r²SCAN run on Nb3AuZn in P213 finished: ΔE_hull = 50 meV/atom, crystal binding energy relative to isolated atoms = 4.97 eV atom⁻¹, DOS(E_F) = 0.73 per eV per atom, bare electronic specific heat coefficient γ = 8.60 mJ/(mol K²), crystal density = 10.63 g cm⁻³, heat of formation with spin-orbit effects included = -0.152 eV atom⁻¹
r²SCAN run on TaMnPd14 in P4/mmm finished: ΔE_hull = 27 meV/atom, crystal binding energy relative to isolated atoms = 4.54 eV atom⁻¹, DOS(E_F) = 0.78 per eV per atom, bare electronic specific heat coefficient γ = 29.3 mJ/(mol K²), crystal density = 11.94 g cm⁻³, heat of formation with spin-orbit effects included = -0.255 eV atom⁻¹
r²SCAN run on FeNiAs4 in P2/m finished: ΔE_hull = 0.0 meV/atom, crystal binding energy relative to isolated atoms = 3.68 eV atom⁻¹, DOS(E_F) = 0.18 per eV per atom, bare electronic specific heat coefficient γ = 2.52 mJ/(mol K²), crystal density = 7.29 g cm⁻³ [experiment: Fe0.5Ni0.5As2 (alloy, loellingite, Pnnm): density 7.28 g/cm³]
PBEsol+DMFT run on TaTi2 in Fd-3m finished: electronic specific heat coefficient = 23.295 mJ/(mol K²)
r2SCAN+rVV10 run on Rb2MgTlSb2 in Ibam finished: ΔE_hull = 30 meV/atom, crystal binding energy relative to isolated atoms = 2.44 eV atom⁻¹, DOS(E_F) = 0.14 per eV per atom, bare electronic specific heat coefficient γ = 1.98 mJ/(mol K²), crystal density = 4.98 g cm⁻³, heat of formation with spin-orbit effects included = -0.535 eV atom⁻¹
r²SCAN run on ScCuB in Cmcm finished: ΔE_hull = 68 meV/atom, crystal binding energy relative to isolated atoms = 5.21 eV atom⁻¹, DOS(E_F) = 0.31 per eV per atom, bare electronic specific heat coefficient γ = 2.22 mJ/(mol K²), crystal density = 5.29 g cm⁻³
r²SCAN run on TiPd2Zn in Fm-3m finished: ΔE_hull = 35 meV/atom, crystal binding energy relative to isolated atoms = 4.19 eV atom⁻¹, DOS(E_F) = 0.66 per eV per atom, bare electronic specific heat coefficient γ = 6.24 mJ/(mol K²), crystal density = 9.20 g cm⁻³
r²SCAN run on Sc2VPd9 in P4/mmm finished: ΔE_hull = 0.0 meV/atom, crystal binding energy relative to isolated atoms = 4.81 eV atom⁻¹, DOS(E_F) = 0.43 per eV per atom, bare electronic specific heat coefficient γ = 12.0 mJ/(mol K²), crystal density = 9.95 g cm⁻³
r²SCAN run on ScZr5In2 in Pbam finished: ΔE_hull = 18 meV/atom, crystal binding energy relative to isolated atoms = 4.95 eV atom⁻¹, DOS(E_F) = 0.95 per eV per atom, bare electronic specific heat coefficient γ = 17.92 mJ/(mol K²), crystal density = 6.80 g cm⁻³
PBEsol+DMFT run on titanium monoboride (TiB) in Pnma finished: electronic specific heat coefficient = 2.666 mJ/(mol K²) [experiment: Sommerfeld coefficient 2.96 mJ/(mol K²)]
PBEsol+DMFT run on Co3CuAl2 in Cm finished: electronic specific heat coefficient = 49.476 mJ/(mol K²)
r²SCAN run on NiPt3Zn4 in I4/mmm finished: ΔE_hull = 10 meV/atom, crystal binding energy relative to isolated atoms = 3.98 eV atom⁻¹, DOS(E_F) = 0.23 per eV per atom, bare electronic specific heat coefficient γ = 4.24 mJ/(mol K²), crystal density = 13.83 g cm⁻³, heat of formation with spin-orbit effects included = -0.509 eV atom⁻¹
PBEsol+DMFT run on Ti2GaSb3 in P-4m2 finished: electronic specific heat coefficient = 6.912 mJ/(mol K²)
r2SCAN+rVV10 run on CsHgAsS3 in P21/c finished: constant-volume heat capacity (Cv, 50 K) = 66.6 J/(mol K), constant-volume heat capacity (Cv, 100 K) = 100.2 J/(mol K), constant-volume heat capacity (Cv, 200 K) = 129.6 J/(mol K), constant-volume heat capacity (Cv, 298 K) = 139.8 J/(mol K), constant-volume heat capacity (Cv, 600 K) = 147.0 J/(mol K), constant-volume heat capacity (Cv, 1000 K) = 148.8 J/(mol K)
r²SCAN run on amorphous Pd81Si14Cu5 (remark: a learned potential made the glass) finished: Fermi-level density of states = 0.48 per eV per atom, bare electronic specific heat coefficient = 1.3 ×10⁻⁴ k_B/K per atom
r2SCAN, harmonic run on Ti2Nb3Co4CuGe5 in I-4m2 finished: r2SCAN ratio of the top to the bottom of the first phonon gap (1 if gapless) = 1, zero-point vibrational energy (ZPVE) from the r2SCAN meta-GGA = 40.8 meV/atom, DFT (r2SCAN) vibrational entropy at T = 298 K = 390 J/(mol K)
r²SCAN run on Ti6IrGa5 in Immm finished: ΔE_hull = 15 meV/atom, crystal binding energy relative to isolated atoms = 4.71 eV atom⁻¹, DOS(E_F) = 0.65 per eV per atom, bare electronic specific heat coefficient γ = 18.5 mJ/(mol K²), crystal density = 7.49 g cm⁻³, heat of formation with spin-orbit effects included = -0.591 eV atom⁻¹
PBEsol+DMFT run on ScTiSi in P4/nmm finished: electronic specific heat coefficient = 6.750 mJ/(mol K²)
r2SCAN, harmonic, at constant volume run on ScHf3N4 in Cmmm, element: Sc finished: harmonic heat capacity at 298 K by r2SCAN = 156.0 J/(mol K)
PBEsol+DMFT run on V5Co6Si in Cmmm finished: electronic specific heat coefficient = 119.47 mJ/(mol K²)
r²SCAN run on NiAu2Zn4 in I4/mmm finished: ΔE_hull = 60 meV/atom, crystal binding energy relative to isolated atoms = 2.65 eV atom⁻¹, DOS(E_F) = 0.36 per eV per atom, bare electronic specific heat coefficient γ = 6.02 mJ/(mol K²), crystal density = 11.11 g cm⁻³, heat of formation with spin-orbit effects included = -0.174 eV atom⁻¹
PBEsol+DMFT run on Co7Pt in Fm-3m finished: electronic specific heat coefficient = 112.80 mJ/(mol K²)
r²SCAN run on BaRh3Cu2 in P6/mmm finished: ΔE_hull = 46 meV/atom, crystal binding energy relative to isolated atoms = 4.41 eV atom⁻¹, DOS(E_F) = 0.62 per eV per atom, bare electronic specific heat coefficient γ = 8.76 mJ/(mol K²), crystal density = 9.14 g cm⁻³
r²SCAN run on AgRuO4 in I41/a finished: 50 K vibrational entropy = 22.2 J/(mol K), 100 K vibrational entropy = 58.8 J/(mol K), 200 K vibrational entropy = 118.8 J/(mol K), 298 K vibrational entropy = 162.6 J/(mol K), 600 K vibrational entropy = 253.8 J/(mol K), 1000 K vibrational entropy = 326.4 J/(mol K)